DFT results

Pt3Sn(111)/rock salt-structured TiC(001) | r2SCAN+rVV10 (remark: this method failed its lab check) | interfacial work of separation 2.48 J m⁻² | work of adhesion (limited to the metal's work of cohesion) 2.48 J m⁻² | wetting angle θ 63 deg
La5IrGa2 in Pbam | r2SCAN | interband imaginary permittivity ε″ at 0.5 eV 81 | interband imaginary permittivity ε″ at 0.75 eV 56 | interband imaginary permittivity ε″ at 1 eV 37 | interband imaginary permittivity ε″ at 1.25 eV 29 | interband imaginary permittivity ε″ at 1.5 eV 24 | interband imaginary permittivity ε″ at 2 eV 19